First-principles data

Crystal, Symmetry, Functional, Net moment [μB/formula unit]
LiEu2NiN2, Pmmm, r2SCAN, 13.00